First-principles data

Q: What does the Bethe-Salpeter equation (on r²SCAN's bands, from G0W0's gap) give for BaCa₆Mg₃Sn₂Si₆O₂₄ (space group P3̄, #147) (gap: G0W0)?
A: The theoretical photon energy of the first bright exciton (counted from G0W0's gap) is 5.92 eV.